hybrid DFT (HSE06) predicts that Y₂CF₂ in P3̄m1 has a computed minimum direct energy gap of 2.15 eV and a computed E_g (with SOC) of 1.95 eV.
DFT (r2SCAN) gives Sc₅Ga₂Bi in I4/mcm an enthalpy of formation of -0.65 eV/atom.
hybrid DFT (HSE06) gives CuFeIBr3 in P1 a computed band-gap energy of 1.98 eV.
hybrid DFT (HSE06) predicts that tetragonal scheelite bismuth orthovanadate in I4₁/a (-2% biaxial strain in the (001) plane) has a computed band-gap energy of 3.28 eV.